Simulation summary

crystal	symmetry	case	method	remark	result	measured
K3Cd2SbO6	No. 12	barium on the potassium site, site 4g at 0 0.32 0	HSE06	-	E(1+/0) - E_VBM 3.28 eV; E_CBM - E(1+/0) 0.05 eV	-
MnNiRuSi	No. 216	-	r2SCAN	-	σ_abs/V for a small spherical nanoparticle in water at λ = 400–700 nm 12 μm²/μm³; σ_abs/V for a small spherical nanoparticle in water at λ = 700–1350 nm 6.7 μm²/μm³	-
Fr2KLuI6	No. 225	-	r2SCAN+rVV10	-	electron DOS mass m_de 4.9 m_0; N_C (300 K) 2.7e+20 cm⁻³; splitting between the lowest and second-lowest conduction bands 0.00 eV; effective mass of holes 1.6 m_0; density of states effective mass of holes 6.1 m_0; hole effective density of states (Nv) at room temperature 3.8e+20 cm⁻³	-
BaB6	No. 221	conduction-band electrons	r2SCAN+SOC	The undoped crystal's own electrons and holes change the coefficient by 10 μV/K or more up to 10¹⁹ per cm³ at 300 K, up to 10²⁰ at 600 K and up to 10²⁰ at 900 K, and the second set's often at heavier doping and lower temperature too. Those values hang on the gap, and on giving electrons and holes the same relaxation time. r2SCAN usually makes a gap too narrow. HSE06 gives these bands a gap of 0.40 eV	max. power factor/τ (T = 300 K) 6.4 ×10¹⁰ W/(m K² s); max. power factor/τ (T = 600 K) 17 ×10¹⁰ W/(m K² s); max. power factor/τ (T = 900 K) 31 ×10¹⁰ W/(m K² s)	-
Li8SiO6	P63cm	electrons	HSE06+SOC	-	Seebeck coefficient S at room temperature and doping concentration 1e+18 cm⁻³ -433 μV/K; Seebeck coefficient S at room temperature and doping concentration 1e+19 cm⁻³ -239 μV/K; Seebeck coefficient S at room temperature and doping concentration 1e+20 cm⁻³ -84 μV/K	-
Pd12Pt3Ag	No. 123	-	r2SCAN	-	DOS at the Fermi level (SOC included) 1.40 per eV per atom	-
BaBiPuO6	P-31c	-	r2SCAN	-	volume 18.1 Å³ per atom	-
NbRuSi	No. 46	-	r2SCAN	-	elastic shear modulus 97 GPa; Young's modulus E 256 GPa	-
zinc-blende InSb	F-43m	at 300 K	r2SCAN+rVV10	-	lattice contribution to the thermal conductivity 16 W/m·K; k_L (no isotope scattering) 16 W/m·K; lattice thermal conductivity including grain-boundary scattering (100 nm grains) 5.6 W/m·K; phonon thermal diffusivity 14 mm²/s; constant-volume heat capacity 1.16 MJ/(m³ K); heat-capacity-weighted relative anharmonic linewidth (% of phonon frequency) 1.0	thermal conductivity 18 W/(m K) (zincblende, 298 K)
TiTaMn	No. 74	-	r2SCAN	-	volume 16.1 Å³ per atom	-
LuCrRh6	No. 123	-	MACE-MPA-0 (machine-learned potential)	-	G_H 92.40 GPa; Hill-averaged Young's modulus 240.6 GPa; C11 298.3 GPa; C12 159.3 GPa; C13 151.3 GPa; C33 300.9 GPa	-
Co2In3	No. 164	-	r2SCAN	-	magnetic moment per atom 0.43 μB/atom	-
BaSiO3	No. 19	nitrogen on the oxygen site, site 4a at 0.18 0.28 0.54	HSE06	-	ZPL (e⁻ capture at q = 0) 4.14 eV; relaxation energy E_rel (electron capture, initial charge 0) 1.30 eV; mean phonon energy ħω for electron capture at q = 0 78 meV; lower limit of the Huang-Rhys parameter for electron capture at q = 0 16.6; classical barrier for nonradiative electron capture in the 0 charge state 1.56 eV; luminescence peak if a centre of charge 0 captures an electron radiatively 2.84 eV	-
AgMgGaTe3	No. 8	holes	HSE06+SOC	-	Seebeck coefficient S at room temperature and doping concentration 1e+18 cm⁻³ 475 μV/K; Seebeck coefficient S at room temperature and doping concentration 1e+19 cm⁻³ 286 μV/K; Seebeck coefficient S at room temperature and doping concentration 1e+20 cm⁻³ 132 μV/K; Seebeck coefficient S at room temperature and doping concentration 1e+21 cm⁻³ 23 μV/K	-
α-quartz SiO2	P3221	Mg on Si's site next to interstitial H	HSE06	the host may rearrange around Mg_Si–H_i(+2); shallow levels aren't counted	highest thermodynamically stable charge state 2 e	-
Bi2O2(SO4)	No. 15	(20-1) surface, O-terminated, with 2 O beneath	r2SCAN	-	direction-averaged surface stress (tensile positive) 0.9 N/m	-